[HSE06 + spin-orbit coupling] Nb2FePdSn2 [I-42d], n-type carriers: maximum S²σ/τ at 600 K for abs(S) ≥ 100 μV/K = 24 ×10¹⁰ W/(m K² s)
[r²SCAN + spin-orbit coupling] SrBi2O4 [R-3m], p-type conduction: max. power factor/τ (T = 300 K) = 19 ×10¹⁰ W/(m K² s), max. power factor/τ (T = 600 K) = 35 ×10¹⁰ W/(m K² s), max. power factor/τ (T = 900 K) = 43 ×10¹⁰ W/(m K² s)
[r²SCAN + spin-orbit coupling] Y2TeS2 [Immm], p-type conduction: max. power factor/τ (T = 300 K) = 18 ×10¹⁰ W/(m K² s), max. power factor/τ (T = 600 K) = 34 ×10¹⁰ W/(m K² s), max. power factor/τ (T = 900 K) = 39 ×10¹⁰ W/(m K² s)
[r²SCAN + spin-orbit coupling] CuGePS [R3m], n-type carriers (remark: The undoped crystal's own electrons and holes change the coefficient by 10 μV/K or more up to 10¹⁹ per cm³ at 300 K, up to 10²⁰ at 600 K and up to 10²⁰ at 900 K, and the second set's often at heavier doping and lower temperature too. Those values hang on the gap, and on giving electrons and holes the same relaxation time. r2SCAN usually makes a gap too narrow. HSE06 gives these bands a gap of 0.63 eV): max. power factor/τ (T = 300 K) = 12 ×10¹⁰ W/(m K² s), max. power factor/τ (T = 600 K) = 41 ×10¹⁰ W/(m K² s), max. power factor/τ (T = 900 K) = 83 ×10¹⁰ W/(m K² s)
[HSE06 + spin-orbit coupling] half-Heusler HfRhSb [F-43m], holes: max. power factor/τ (T = 300 K) = 13 ×10¹⁰ W/(m K² s), max. power factor/τ (T = 600 K) = 36 ×10¹⁰ W/(m K² s), max. power factor/τ (T = 900 K) = 63 ×10¹⁰ W/(m K² s)
[r²SCAN + spin-orbit coupling] Lu3TaO7 [P-1], electrons: max. power factor/τ (T = 300 K) = 9.3 ×10¹⁰ W/(m K² s), max. power factor/τ (T = 600 K) = 17 ×10¹⁰ W/(m K² s), max. power factor/τ (T = 900 K) = 21 ×10¹⁰ W/(m K² s)
[HSE06 + spin-orbit coupling] BaGa4O7 [P63/m], p-type conduction: max. power factor/τ (T = 300 K) = 29 ×10¹⁰ W/(m K² s), max. power factor/τ (T = 600 K) = 39 ×10¹⁰ W/(m K² s), max. power factor/τ (T = 900 K) = 40 ×10¹⁰ W/(m K² s)
[HSE06 + spin-orbit coupling] Cu3AsSe2S2 [C2], n-type carriers: max. power factor/τ (T = 300 K) = 4.8 ×10¹⁰ W/(m K² s), max. power factor/τ (T = 600 K) = 14 ×10¹⁰ W/(m K² s), max. power factor/τ (T = 900 K) = 24 ×10¹⁰ W/(m K² s)
[r²SCAN + spin-orbit coupling] Bi3InS6 [Cmc21], n-type carriers (remark: The undoped crystal's own electrons and holes change the coefficient by 10 μV/K or more up to 10¹⁸ per cm³ at 900 K, and the second set's often at heavier doping and lower temperature too. Those values hang on the gap, and on giving electrons and holes the same relaxation time. r2SCAN usually makes a gap too narrow. HSE06 gives these bands a gap of 1.46 eV): max. power factor/τ (T = 300 K) = 7.4 ×10¹⁰ W/(m K² s), max. power factor/τ (T = 600 K) = 15 ×10¹⁰ W/(m K² s), max. power factor/τ (T = 900 K) = 20 ×10¹⁰ W/(m K² s)
[r²SCAN + spin-orbit coupling] C4H6FKN2O6S [P-1], p-type conduction (remark: The holes are so heavy that they may hop rather than move in bands, which the calculation assumes): max. power factor/τ (T = 300 K) = 3.0 ×10¹⁰ W/(m K² s)
[r²SCAN + spin-orbit coupling] RhSbS4 [C2/m], n-type carriers (remark: The undoped crystal's own electrons and holes change the coefficient by 10 μV/K or more up to 10¹⁸ per cm³ at 900 K, and the second set's often at heavier doping and lower temperature too. Those values hang on the gap, and on giving electrons and holes the same relaxation time. r2SCAN usually makes a gap too narrow. HSE06 gives these bands a gap of 1.69 eV): max. power factor/τ (T = 300 K) = 11 ×10¹⁰ W/(m K² s), max. power factor/τ (T = 600 K) = 22 ×10¹⁰ W/(m K² s), max. power factor/τ (T = 900 K) = 31 ×10¹⁰ W/(m K² s)
[HSE06 + spin-orbit coupling] LiYS2 [R-3m], holes: max. power factor/τ (T = 300 K) = 8.8 ×10¹⁰ W/(m K² s), max. power factor/τ (T = 600 K) = 26 ×10¹⁰ W/(m K² s), max. power factor/τ (T = 900 K) = 51 ×10¹⁰ W/(m K² s)
[HSE06 + spin-orbit coupling] spinel CdAl2S4, n-type carriers: max. power factor/τ (T = 300 K) = 8.2 ×10¹⁰ W/(m K² s), max. power factor/τ (T = 600 K) = 27 ×10¹⁰ W/(m K² s), max. power factor/τ (T = 900 K) = 52 ×10¹⁰ W/(m K² s)
[r²SCAN + spin-orbit coupling] LiMgAuSn [F-43m], p-type conduction (remark: The undoped crystal's own electrons and holes change the coefficient by 10 μV/K or more up to 10²⁰ per cm³ at 300 K, up to 10²¹ at 600 K and up to 10²¹ at 900 K, and the second set's often at heavier doping and lower temperature too. Those values, of which some even have their sign reversed, hang on the overlap, and on giving electrons and holes the same relaxation time. r2SCAN can close a real gap. HSE06 gives these bands no gap): max. power factor/τ (T = 300 K) = 0.036 ×10¹⁰ W/(m K² s), max. power factor/τ (T = 600 K) = 0.28 ×10¹⁰ W/(m K² s), max. power factor/τ (T = 900 K) = 0.91 ×10¹⁰ W/(m K² s)
[r²SCAN + spin-orbit coupling] ordered Hf0.25Ti0.75O2 [P-1], n-type carriers (remark: The electrons are so heavy that they may hop rather than move in bands, which the calculation assumes): max. power factor/τ (T = 300 K) = 10 ×10¹⁰ W/(m K² s), max. power factor/τ (T = 600 K) = 16 ×10¹⁰ W/(m K² s), max. power factor/τ (T = 900 K) = 16 ×10¹⁰ W/(m K² s)
[HSE06 + spin-orbit coupling] o-LiBH4, p-type conduction: max. power factor/τ (T = 300 K) = 21 ×10¹⁰ W/(m K² s), max. power factor/τ (T = 600 K) = 44 ×10¹⁰ W/(m K² s), max. power factor/τ (T = 900 K) = 54 ×10¹⁰ W/(m K² s)
[r²SCAN + spin-orbit coupling] CdInSbS [R3m], p-type conduction (remark: The undoped crystal's own electrons and holes change the coefficient by 10 μV/K or more up to 10¹⁹ per cm³ at 300 K, up to 10¹⁹ at 600 K and up to 10²⁰ at 900 K, and the second set's often at heavier doping and lower temperature too. Those values hang on the gap, and on giving electrons and holes the same relaxation time. r2SCAN usually makes a gap too narrow. HSE06 gives these bands a gap of 0.04 eV): max. power factor/τ (T = 300 K) = 4.0 ×10¹⁰ W/(m K² s), max. power factor/τ (T = 600 K) = 8.7 ×10¹⁰ W/(m K² s), max. power factor/τ (T = 900 K) = 18 ×10¹⁰ W/(m K² s)
[r²SCAN + spin-orbit coupling] Zn2InTaN4 [Pmn21], holes: max. power factor/τ (T = 300 K) = 8.5 ×10¹⁰ W/(m K² s), max. power factor/τ (T = 600 K) = 17 ×10¹⁰ W/(m K² s), max. power factor/τ (T = 900 K) = 23 ×10¹⁰ W/(m K² s)
[HSE06 + spin-orbit coupling] InOBr [Pmmn], electrons: max. power factor/τ (T = 300 K) = 2.2 ×10¹⁰ W/(m K² s), max. power factor/τ (T = 600 K) = 6.0 ×10¹⁰ W/(m K² s), max. power factor/τ (T = 900 K) = 11 ×10¹⁰ W/(m K² s)
[HSE06 + spin-orbit coupling] Zr2ON2 [P1], n-type carriers: max. power factor/τ (T = 300 K) = 3.4 ×10¹⁰ W/(m K² s), max. power factor/τ (T = 600 K) = 9.5 ×10¹⁰ W/(m K² s), max. power factor/τ (T = 900 K) = 16 ×10¹⁰ W/(m K² s)
[HSE06 + spin-orbit coupling] Ag2BeSiSe4 [I-4], n-type carriers: maximum S²σ/τ at 600 K for abs(S) ≥ 100 μV/K = 4.6 ×10¹⁰ W/(m K² s), maximum S²σ/τ at 900 K for abs(S) ≥ 100 μV/K = 10 ×10¹⁰ W/(m K² s)
[HSE06 + spin-orbit coupling] LiMgPdSn-type TiFeCoAl, n-type carriers: max. power factor/τ (T = 300 K) = 39 ×10¹⁰ W/(m K² s), max. power factor/τ (T = 600 K) = 82 ×10¹⁰ W/(m K² s), max. power factor/τ (T = 900 K) = 110 ×10¹⁰ W/(m K² s)
[r²SCAN + spin-orbit coupling] MgZn2N2 [P-3m1], n-type carriers (remark: The undoped crystal's own electrons and holes change the coefficient by 10 μV/K or more up to 10¹⁸ per cm³ at 900 K, and the second set's often at heavier doping and lower temperature too. Those values hang on the gap, and on giving electrons and holes the same relaxation time. r2SCAN usually makes a gap too narrow. HSE06 gives these bands a gap of 1.45 eV): max. power factor/τ (T = 300 K) = 1.3 ×10¹⁰ W/(m K² s), max. power factor/τ (T = 600 K) = 3.5 ×10¹⁰ W/(m K² s), max. power factor/τ (T = 900 K) = 6.5 ×10¹⁰ W/(m K² s)
[r²SCAN + spin-orbit coupling] orthorhombic CsAlH4, p-type conduction (remark: The holes are so heavy that they may hop rather than move in bands, which the calculation assumes): max. power factor/τ (T = 300 K) = 16 ×10¹⁰ W/(m K² s), max. power factor/τ (T = 900 K) = 17 ×10¹⁰ W/(m K² s)
[r²SCAN + spin-orbit coupling] MgIn2Se4 [R-3m], n-type carriers (remark: The undoped crystal's own electrons and holes change the coefficient by 10 μV/K or more up to 10¹⁸ per cm³ at 900 K, and the second set's often at heavier doping and lower temperature too. Those values hang on the gap, and on giving electrons and holes the same relaxation time. r2SCAN usually makes a gap too narrow. HSE06 gives these bands a gap of 1.17 eV): max. power factor/τ (T = 300 K) = 1.5 ×10¹⁰ W/(m K² s), max. power factor/τ (T = 600 K) = 4.0 ×10¹⁰ W/(m K² s), max. power factor/τ (T = 900 K) = 7.2 ×10¹⁰ W/(m K² s)
[r²SCAN + spin-orbit coupling] zinc-blende ZnSe [F-43m], electrons: max. power factor/τ (T = 300 K) = 1.4 ×10¹⁰ W/(m K² s), max. power factor/τ (T = 600 K) = 3.9 ×10¹⁰ W/(m K² s), max. power factor/τ (T = 900 K) = 6.9 ×10¹⁰ W/(m K² s)
[HSE06 + spin-orbit coupling] monoclinic double perovskite Sr2InNbO6, n-type carriers: max. power factor/τ (T = 300 K) = 9.1 ×10¹⁰ W/(m K² s), max. power factor/τ (T = 600 K) = 19 ×10¹⁰ W/(m K² s), max. power factor/τ (T = 900 K) = 21 ×10¹⁰ W/(m K² s)
[HSE06 + spin-orbit coupling] BaSrMgP2 [Cmc21], n-type carriers: max. power factor/τ (T = 300 K) = 7.2 ×10¹⁰ W/(m K² s), max. power factor/τ (T = 600 K) = 23 ×10¹⁰ W/(m K² s), max. power factor/τ (T = 900 K) = 41 ×10¹⁰ W/(m K² s)
[HSE06 + spin-orbit coupling] delafossite CuTaN2 [R-3m], p-type conduction: max. power factor/τ (T = 300 K) = 42 ×10¹⁰ W/(m K² s), max. power factor/τ (T = 600 K) = 96 ×10¹⁰ W/(m K² s), max. power factor/τ (T = 900 K) = 130 ×10¹⁰ W/(m K² s)
[r²SCAN + spin-orbit coupling] C3H4AgN3 [Pna21], n-type carriers: maximum S²σ/τ at 300 K for abs(S) ≥ 100 μV/K = 12 ×10¹⁰ W/(m K² s)
[HSE06 + spin-orbit coupling] ordered ZnTe0.5Se0.5 [P-4m2], p-type conduction: maximum S²σ/τ at 300 K for abs(S) ≥ 100 μV/K = 5.0 ×10¹⁰ W/(m K² s)
[r²SCAN + spin-orbit coupling] Ba2SiP2 [P21/c], electrons (remark: The undoped crystal's own electrons and holes change the coefficient by 10 μV/K or more up to 10¹⁸ per cm³ at 600 K and up to 10¹⁹ at 900 K, and the second set's often at heavier doping and lower temperature too. Those values hang on the gap, and on giving electrons and holes the same relaxation time. r2SCAN usually makes a gap too narrow. HSE06 gives these bands a gap of 0.80 eV): max. power factor/τ (T = 300 K) = 6.3 ×10¹⁰ W/(m K² s), max. power factor/τ (T = 600 K) = 17 ×10¹⁰ W/(m K² s), max. power factor/τ (T = 900 K) = 28 ×10¹⁰ W/(m K² s)